- ZrPdSi [#62], free holes: HSE06 + spin-orbit coupling S at carrier concentration 1e+18 cm⁻³ and T = 600 K -9 μV/K, S at carrier concentration 1e+19 cm⁻³ and T = 600 K -7 μV/K, S at carrier concentration 1e+20 cm⁻³ and T = 600 K 8 μV/K, S at carrier concentration 1e+21 cm⁻³ and T = 600 K 64 μV/K
- LaY₂Ni [#63]: r²SCAN plasma frequency 2.50 eV, vF,rms 2.69 ×10⁵ m/s, figure of merit ρ0λ 22.8 ×10⁻¹⁶ Ω m², ωp,min 2.27 eV, maximum plasma frequency 2.81 eV, ρλ along the most favorable axis 19.0 ×10⁻¹⁶ Ω m²
- LiNi2Ir [Cmmm]: r²SCAN maximum local magnetic moment 0.46 μ_B, μ0M 0.27 T, magnitude of the spin polarization at the Fermi level 31 %, energy change from FM to the most stable non-FM ordering 10 meV per magnetic atom
- C8H18F6O6P2S2 [R-3m]: r²SCAN+rVV10 energy above hull (E_hull) 279 meV/atom, cohesive energy of the solid 4.08 eV atom⁻¹, D_calc 1.81 g/cc
- Sc₂MgHf₂ [#164]: r²SCAN wavelength of the dip in R(λ) 670 nm, minimum reflectance of the dip 53 %
- CoPt₂ [#139], double counting: fixed, kelvin: 600: r²SCAN+DMFT at 600 K with a fixed double counting, paramagnetic charge gap of the paramagnetic DMFT solution 0.0 eV
- Au₂AgAl [#166]: PBEsol (remark: without LO-TO splitting) highest phonon wavenumber at q = 0 (without LO–TO splitting) 322 1/cm
- Ir6BeGa4Al [P21], (100) surface: r²SCAN work function Φ 4.83 eV